Computed values

According to DFT-r2SCAN, intermetallic Au<sub>6</sub>Sn<sub>2</sub>Bi [C2/c] has an Au 5d partial density of states at the Fermi level per eV per Au atom of 0.086, a Sn 5s partial density of states at the Fermi level per eV per Sn atom of 0.083, a Sn 5p partial density of states at the Fermi level per eV per Sn atom of 0.48, a Bi 6s partial density of states at the Fermi level per eV per Bi atom of 0.027 and a Bi 6p partial density of states at the Fermi level per eV per Bi atom of 0.55.
At the DFT-r2SCAN level, strontium indium germanide (Sr<sub>5</sub>In<sub>2</sub>Ge) [I4/mcm] shows a Sr 4d partial density of states at the Fermi level per eV per Sr atom of 0.52, an In 5s partial density of states at the Fermi level per eV per In atom of 0.022, an In 5p partial density of states at the Fermi level per eV per In atom of 1.05, a Ge 4s partial density of states at the Fermi level per eV per Ge atom of 0.009 and a Ge 4p partial density of states at the Fermi level per eV per Ge atom of 0.51.
According to DFT-r2SCAN, intermetallic CrFeNi<sub>3</sub> [C2/m] has a Cr 3d partial density of states at the Fermi level per eV per Cr atom of 0.91, a Fe 3d partial density of states at the Fermi level per eV per Fe atom of 0.40 and a Ni 3d partial density of states at the Fermi level per eV per Ni atom of 0.78.
According to DFT-r2SCAN, YbCuSb2 [P4/nmm] has an Yb 5d partial density of states at the Fermi level per eV per Yb atom of 0.28, an Yb 4f partial density of states at the Fermi level per eV per Yb atom of 1.04, a Cu 3d partial density of states at the Fermi level per eV per Cu atom of 0.13, a Sb 5s partial density of states at the Fermi level per eV per Sb atom of 0.031 and a Sb 5p partial density of states at the Fermi level per eV per Sb atom of 0.41.
According to DFT-r2SCAN, intermetallic SrCa<sub>2</sub>Au<sub>2</sub> [P4/mbm] has a Sr 4d partial density of states at the Fermi level per eV per Sr atom of 1.12, a Ca 3d partial density of states at the Fermi level per eV per Ca atom of 0.55 and an Au 5d partial density of states at the Fermi level per eV per Au atom of 0.053.
At the r2SCAN+rVV10 level, InHf4Te8 [R-3m] shows an In 5s partial density of states at the Fermi level per eV per In atom of 0.11, an In 5p partial density of states at the Fermi level per eV per In atom of 0.041, a Hf 5d partial density of states at the Fermi level per eV per Hf atom of 0.80, a Te 5s partial density of states at the Fermi level per eV per Te atom of 0.009 and a Te 5p partial density of states at the Fermi level per eV per Te atom of 0.092.
According to DFT-r2SCAN, intermetallic Sc<sub>8</sub>FeAg<sub>2</sub> [C2/m] has a Sc 3d partial density of states at the Fermi level per eV per Sc atom of 0.41, a Fe 3d partial density of states at the Fermi level per eV per Fe atom of 0.20 and an Ag 4d partial density of states at the Fermi level per eV per Ag atom of 0.030.
At the DFT-r2SCAN level, intermetallic Pd<sub>4</sub>Zn<sub>3</sub>Al<sub>2</sub> [C2/m] shows a Pd 4d partial density of states at the Fermi level per eV per Pd atom of 0.17, a Zn 3d partial density of states at the Fermi level per eV per Zn atom of 0.008 and an Al 3p partial density of states at the Fermi level per eV per Al atom of 0.42.
At the DFT-r2SCAN level, WMnB [Pnma] shows a W 5d partial density of states at the Fermi level per eV per W atom of 0.32, a Mn 3d partial density of states at the Fermi level per eV per Mn atom of 0.47 and a B 2p partial density of states at the Fermi level per eV per B atom of 0.080.
At the DFT-r2SCAN level, MgZnGa5 [P4/mmm] shows a Zn 3d partial density of states at the Fermi level per eV per Zn atom of 0.017, a Ga 4s partial density of states at the Fermi level per eV per Ga atom of 0.11 and a Ga 4p partial density of states at the Fermi level per eV per Ga atom of 0.34.
At the DFT-r2SCAN level, niobium vanadium sulfide (Nb<sub>3</sub>VS<sub>6</sub>) [P6<sub>3</sub>22] shows a Nb 4d partial density of states at the Fermi level per eV per Nb atom of 0.030, a V 3d partial density of states at the Fermi level per eV per V atom of 0.17 and a S 3p partial density of states at the Fermi level per eV per S atom of 0.013.
At the DFT-r2SCAN level, Au6AlGe [I4/mmm] shows an Au 5d partial density of states at the Fermi level per eV per Au atom of 0.083, an Al 3p partial density of states at the Fermi level per eV per Al atom of 0.30, a Ge 4s partial density of states at the Fermi level per eV per Ge atom of 0.027 and a Ge 4p partial density of states at the Fermi level per eV per Ge atom of 0.40.